Calculated properties

Formula  Functional  Remark  Result
amorphous Fe–Hf–W (70 at.% Fe, 20 at.% Hf and 10 at.% W)  r2SCAN meta-GGA  a learned potential made the glass; some cells are partly ordered  harmonic heat capacity at 500 K 0.261 J g⁻¹ K⁻¹; harmonic heat capacity at 600 K 0.263 J g⁻¹ K⁻¹
amorphous Fe₀.₇₈Hf₀.₀₈B₀.₁₄  r2SCAN meta-GGA  a learned potential made the glass  harmonic heat capacity at 100 K 0.204 J g⁻¹ K⁻¹; harmonic heat capacity at 150 K 0.282 J g⁻¹ K⁻¹; harmonic heat capacity at 200 K 0.326 J g⁻¹ K⁻¹; harmonic heat capacity at 250 K 0.353 J g⁻¹ K⁻¹; harmonic heat capacity at 300 K 0.370 J g⁻¹ K⁻¹; harmonic heat capacity at 400 K 0.390 J g⁻¹ K⁻¹
amorphous HfMgSrOxNy (Hf:Mg:Sr = 65:27:8, O:N = 94:6)  r2SCAN+rVV10  a learned potential made the glass  harmonic heat capacity at 100 K 0.133 J g⁻¹ K⁻¹; harmonic heat capacity at 150 K 0.200 J g⁻¹ K⁻¹; harmonic heat capacity at 200 K 0.252 J g⁻¹ K⁻¹; harmonic heat capacity at 250 K 0.291 J g⁻¹ K⁻¹; harmonic heat capacity at 300 K 0.320 J g⁻¹ K⁻¹; harmonic heat capacity at 400 K 0.355 J g⁻¹ K⁻¹
amorphous Al₀.₄₂Hf₀.₃₆Y₀.₂₂O₁.₆₈  r2SCAN+rVV10  a learned potential made the glass  harmonic heat capacity at 100 K 0.150 J g⁻¹ K⁻¹; harmonic heat capacity at 150 K 0.233 J g⁻¹ K⁻¹; harmonic heat capacity at 200 K 0.302 J g⁻¹ K⁻¹; harmonic heat capacity at 250 K 0.355 J g⁻¹ K⁻¹; harmonic heat capacity at 300 K 0.396 J g⁻¹ K⁻¹; harmonic heat capacity at 400 K 0.448 J g⁻¹ K⁻¹
amorphous Ti23Ta22Te55 oxide  r2SCAN+rVV10  a learned potential made the glass  harmonic heat capacity at 500 K 0.448 J g⁻¹ K⁻¹; harmonic heat capacity at 600 K 0.463 J g⁻¹ K⁻¹
amorphous Ti₀.₄₇Zr₀.₂₇Al₀.₂₆  r2SCAN meta-GGA  a learned potential made the glass; some cells are partly ordered  harmonic heat capacity at 100 K 0.258 J g⁻¹ K⁻¹; harmonic heat capacity at 150 K 0.343 J g⁻¹ K⁻¹; harmonic heat capacity at 200 K 0.387 J g⁻¹ K⁻¹; harmonic heat capacity at 250 K 0.411 J g⁻¹ K⁻¹; harmonic heat capacity at 300 K 0.425 J g⁻¹ K⁻¹; harmonic heat capacity at 400 K 0.440 J g⁻¹ K⁻¹
amorphous Cu₀.₆₄La₀.₂₃Mg₀.₁₃  r2SCAN meta-GGA  a learned potential made the glass  harmonic heat capacity at 500 K 0.324 J g⁻¹ K⁻¹; harmonic heat capacity at 600 K 0.326 J g⁻¹ K⁻¹
amorphous La₀.₄₆Hf₀.₃₇Zr₀.₁₇O₁.₇₇  r2SCAN+rVV10  a learned potential made the glass  harmonic heat capacity at 100 K 0.146 J g⁻¹ K⁻¹; harmonic heat capacity at 150 K 0.212 J g⁻¹ K⁻¹; harmonic heat capacity at 200 K 0.261 J g⁻¹ K⁻¹; harmonic heat capacity at 250 K 0.295 J g⁻¹ K⁻¹; harmonic heat capacity at 300 K 0.319 J g⁻¹ K⁻¹; harmonic heat capacity at 400 K 0.348 J g⁻¹ K⁻¹
amorphous Al₀.₇₂Ti₀.₁₉Mg₀.₀₉O₁.₅₅  r2SCAN+rVV10  a learned potential made the glass  harmonic heat capacity at 100 K 0.227 J g⁻¹ K⁻¹; harmonic heat capacity at 150 K 0.398 J g⁻¹ K⁻¹; harmonic heat capacity at 200 K 0.547 J g⁻¹ K⁻¹; harmonic heat capacity at 250 K 0.668 J g⁻¹ K⁻¹; harmonic heat capacity at 300 K 0.762 J g⁻¹ K⁻¹; harmonic heat capacity at 400 K 0.890 J g⁻¹ K⁻¹
amorphous Co₀.₆₃Ni₀.₂₃Hf₀.₁₄  r2SCAN meta-GGA  a learned potential made the glass; some cells are partly ordered  harmonic heat capacity at 500 K 0.321 J g⁻¹ K⁻¹; harmonic heat capacity at 600 K 0.323 J g⁻¹ K⁻¹
amorphous Ni50B33W17  r2SCAN meta-GGA  a learned potential made the glass  harmonic heat capacity at 100 K 0.161 J g⁻¹ K⁻¹; harmonic heat capacity at 150 K 0.226 J g⁻¹ K⁻¹; harmonic heat capacity at 200 K 0.269 J g⁻¹ K⁻¹; harmonic heat capacity at 250 K 0.299 J g⁻¹ K⁻¹; harmonic heat capacity at 300 K 0.320 J g⁻¹ K⁻¹; harmonic heat capacity at 400 K 0.345 J g⁻¹ K⁻¹
amorphous In₀.₈₁Mg₀.₁₉O₁.₄₀₅  r2SCAN+rVV10  a learned potential made the glass  harmonic heat capacity at 500 K 0.455 J g⁻¹ K⁻¹; harmonic heat capacity at 600 K 0.468 J g⁻¹ K⁻¹
amorphous Fe₀.₆₂Zr₀.₁Si₀.₂B₀.₀₈  r2SCAN meta-GGA  a learned potential made the glass  harmonic heat capacity at 500 K 0.473 J g⁻¹ K⁻¹; harmonic heat capacity at 600 K 0.480 J g⁻¹ K⁻¹
amorphous Si48H28C18N6 at 1.951 g/cm³  r2SCAN+rVV10  a learned potential made the glass; the alloy has partly unmixed  harmonic heat capacity at 100 K 0.301 J g⁻¹ K⁻¹; harmonic heat capacity at 150 K 0.480 J g⁻¹ K⁻¹; harmonic heat capacity at 200 K 0.630 J g⁻¹ K⁻¹; harmonic heat capacity at 250 K 0.753 J g⁻¹ K⁻¹; harmonic heat capacity at 300 K 0.853 J g⁻¹ K⁻¹; harmonic heat capacity at 400 K 1.00 J g⁻¹ K⁻¹
amorphous Sn₀.₁₄Ge₀.₂₃Si₀.₀₆Te₀.₅₇  r2SCAN+rVV10  a learned potential made the glass  harmonic heat capacity at 500 K 0.229 J g⁻¹ K⁻¹; harmonic heat capacity at 600 K 0.229 J g⁻¹ K⁻¹
amorphous Ge₀.₄₄Te₀.₂₂Se₀.₁₁S₀.₂₃  r2SCAN+rVV10  a learned potential made the glass  harmonic heat capacity at 100 K 0.221 J g⁻¹ K⁻¹; harmonic heat capacity at 150 K 0.265 J g⁻¹ K⁻¹; harmonic heat capacity at 200 K 0.288 J g⁻¹ K⁻¹; harmonic heat capacity at 250 K 0.301 J g⁻¹ K⁻¹; harmonic heat capacity at 300 K 0.308 J g⁻¹ K⁻¹; harmonic heat capacity at 400 K 0.316 J g⁻¹ K⁻¹
amorphous Sn₀.₆₅In₀.₂₉W₀.₀₆O₁.₉₁₅  r2SCAN+rVV10  a learned potential made the glass  harmonic heat capacity at 500 K 0.427 J g⁻¹ K⁻¹; harmonic heat capacity at 600 K 0.441 J g⁻¹ K⁻¹